Computed values

r²SCAN+rVV10 gives LaPdBi [P63mc] a ΔE_hull of 44 meV per atom, an E_coh per atom of 4.79 eV/atom, a total density of states (TDOS) at EF of 0.07 per eV per atom, a bare Sommerfeld coefficient of 0.51 mJ/(mol K²), a volumetric mass density of 9.68 g/cc and a formation energy with SOC of -1.025 eV/atom.
r2SCAN meta-GGA gives YMg2AgAu4 [R-3m] a ΔE_hull of 93 meV per atom, an E_coh per atom of 3.57 eV/atom, a total density of states (TDOS) at EF of 0.37 per eV per atom, a bare Sommerfeld coefficient of 6.96 mJ/(mol K²), a volumetric mass density of 11.03 g/cc and a formation energy with SOC of -0.563 eV/atom.
r²SCAN+rVV10 gives Nd4NI3Cl2 [C2/m] (remark: 4f levels left out) a ΔE_hull of 15 meV per atom, a total density of states (TDOS) at EF of 0.08 per eV per atom, a bare Sommerfeld coefficient of 1.8 mJ/(mol K²), a volumetric mass density of 5.73 g/cc and a formation energy with SOC of -1.805 eV/atom.
r2SCAN meta-GGA gives CoMn2Te4 [C2/m] a ΔE_hull of 85 meV per atom, an E_coh per atom of 3.23 eV/atom, a total density of states (TDOS) at EF of 0.37 per eV per atom, a bare Sommerfeld coefficient of 6.09 mJ/(mol K²), a volumetric mass density of 6.83 g/cc and a formation energy with SOC of -0.329 eV/atom.
r²SCAN+U gives Cs2Co3RhF12 [C2/m] a ΔE_hull of 7 meV per atom, a total density of states (TDOS) at EF of 0.45 per eV per atom, a bare Sommerfeld coefficient of 19.3 mJ/(mol K²) and a volumetric mass density of 4.56 g/cc.
r2SCAN meta-GGA predicts that HfPdCu [P4/nmm] has a ΔE_hull of 22 meV per atom, an E_coh per atom of 5.31 eV/atom, a total density of states (TDOS) at EF of 0.32 per eV per atom, a bare Sommerfeld coefficient of 2.28 mJ/(mol K²), a volumetric mass density of 12.07 g/cc and a formation energy with SOC of -0.522 eV/atom.
r2SCAN meta-GGA gives ZrNi4Zn [F-43m] a ΔE_hull of 0.0 meV per atom, an E_coh per atom of 4.70 eV/atom, a total density of states (TDOS) at EF of 0.57 per eV per atom, a bare Sommerfeld coefficient of 8.10 mJ/(mol K²) and a volumetric mass density of 8.60 g/cc.
r²SCAN+rVV10 predicts that Sr3GaO [Pm-3m] has a ΔE_hull of 21 meV per atom, an E_coh per atom of 3.75 eV/atom, a total density of states (TDOS) at EF of 0.43 per eV per atom, a bare Sommerfeld coefficient of 5.05 mJ/(mol K²) and a volumetric mass density of 4.37 g/cc.
r2SCAN meta-GGA predicts that Sr3Rh7P2 [R-3m] has a ΔE_hull of 0.0 meV per atom, an E_coh per atom of 4.87 eV/atom, a total density of states (TDOS) at EF of 0.66 per eV per atom, a bare Sommerfeld coefficient of 18.6 mJ/(mol K²) and a volumetric mass density of 7.98 g/cc.
r2SCAN meta-GGA predicts that BaMg2InSn [P4/nmm] has a ΔE_hull of 0.0 meV per atom, an E_coh per atom of 2.74 eV/atom, a total density of states (TDOS) at EF of 0.31 per eV per atom, a bare Sommerfeld coefficient of 3.70 mJ/(mol K²), a volumetric mass density of 4.76 g/cc and a formation energy with SOC of -0.521 eV/atom.
r2SCAN meta-GGA gives CrCuAl2 [P4/mmm] a ΔE_hull of 47 meV per atom, an E_coh per atom of 3.83 eV/atom, a total density of states (TDOS) at EF of 0.27 per eV per atom, a bare Sommerfeld coefficient of 2.56 mJ/(mol K²) and a volumetric mass density of 5.14 g/cc.
r2SCAN meta-GGA predicts that IrPd [Pmmn] has a ΔE_hull of 81 meV per atom, an E_coh per atom of 5.53 eV/atom, a total density of states (TDOS) at EF of 1.12 per eV per atom, a bare Sommerfeld coefficient of 5.28 mJ/(mol K²), a volumetric mass density of 17.1 g/cc and a formation energy with SOC of 0.066 eV/atom.
r2SCAN meta-GGA gives Ni25Ge9 [P-3] a ΔE_hull of 39 meV per atom, an E_coh per atom of 4.66 eV/atom, a total density of states (TDOS) at EF of 0.63 per eV per atom, a bare Sommerfeld coefficient of 50.3 mJ/(mol K²) and a volumetric mass density of 9.14 g/cc.
r2SCAN meta-GGA predicts that Cu3AsSe3S [Cm] has a ΔE_hull of 13 meV per atom, an E_coh per atom of 3.35 eV/atom, a total density of states (TDOS) at EF of 0.20 per eV per atom, a bare Sommerfeld coefficient of 3.68 mJ/(mol K²) and a volumetric mass density of 5.40 g/cc.
r2SCAN meta-GGA predicts that B20 ReSi has a ΔE_hull of 52 meV per atom, an E_coh per atom of 6.40 eV/atom, a total density of states (TDOS) at EF of 0.62 per eV per atom, a bare Sommerfeld coefficient of 2.90 mJ/(mol K²), a volumetric mass density of 13.13 g/cc and a formation energy with SOC of -0.254 eV/atom. Experiment gives ReSi (P213) a Sommerfeld coefficient of 4.28 mJ/(mol K²) (FeSi type), a density of 13.077 g/cm³ (X-ray) and a formation enthalpy of -52.7 kJ/mol (cubic, 298 K, uncertainty 20.9 kJ/mol).
r2SCAN meta-GGA gives V3Se4 [C2/m] a ΔE_hull of 0.0 meV per atom, an E_coh per atom of 4.49 eV/atom, a total density of states (TDOS) at EF of 0.11 per eV per atom, a bare Sommerfeld coefficient of 1.75 mJ/(mol K²) and a volumetric mass density of 5.73 g/cc.
r2SCAN meta-GGA predicts that Ni4Zn3Si [P4/mmm] has a ΔE_hull of 24 meV per atom, an E_coh per atom of 3.79 eV/atom, a total density of states (TDOS) at EF of 0.36 per eV per atom, a bare Sommerfeld coefficient of 6.80 mJ/(mol K²) and a volumetric mass density of 8.34 g/cc.
r2SCAN meta-GGA gives Sr2La2MgRu3O12 [P21/c] a ΔE_hull of 20 meV per atom, an E_coh per atom of 5.75 eV/atom, a total density of states (TDOS) at EF of 0.14 per eV per atom, a bare Sommerfeld coefficient of 6.4 mJ/(mol K²) and a volumetric mass density of 6.61 g/cc.
r2SCAN meta-GGA gives NaBa3PdO6 [R-3c] a ΔE_hull of 0.0 meV per atom, an E_coh per atom of 4.63 eV/atom, a total density of states (TDOS) at EF of 0.60 per eV per atom, a bare Sommerfeld coefficient of 15.5 mJ/(mol K²) and a volumetric mass density of 6.04 g/cc.
r2SCAN meta-GGA predicts that LaCu2Al [P63/mmc] has a ΔE_hull of 8 meV per atom, an E_coh per atom of 4.17 eV/atom, a total density of states (TDOS) at EF of 0.70 per eV per atom, a bare Sommerfeld coefficient of 6.64 mJ/(mol K²) and a volumetric mass density of 6.12 g/cc.
r2SCAN meta-GGA gives BaNiSi3 [Cmcm] a ΔE_hull of 92 meV per atom, an E_coh per atom of 4.52 eV/atom, a total density of states (TDOS) at EF of 0.37 per eV per atom, a bare Sommerfeld coefficient of 4.35 mJ/(mol K²) and a volumetric mass density of 5.00 g/cc.
r2SCAN meta-GGA gives Ni3RhCu [P21/m] a ΔE_hull of 56 meV per atom, an E_coh per atom of 4.60 eV/atom, a total density of states (TDOS) at EF of 0.94 per eV per atom, a bare Sommerfeld coefficient of 11.05 mJ/(mol K²) and a volumetric mass density of 9.90 g/cc.
r2SCAN meta-GGA gives Zr2TiAl3 [P63/mmc] a ΔE_hull of 33 meV per atom, an E_coh per atom of 4.95 eV/atom, a total density of states (TDOS) at EF of 0.80 per eV per atom, a bare Sommerfeld coefficient of 11.40 mJ/(mol K²) and a volumetric mass density of 4.67 g/cc.
r2SCAN meta-GGA predicts that SrAu5Ga [I-4m2] has a ΔE_hull of 27 meV per atom, an E_coh per atom of 3.55 eV/atom, a total density of states (TDOS) at EF of 0.31 per eV per atom, a bare Sommerfeld coefficient of 5.18 mJ/(mol K²), a volumetric mass density of 13.68 g/cc and a formation energy with SOC of -0.440 eV/atom.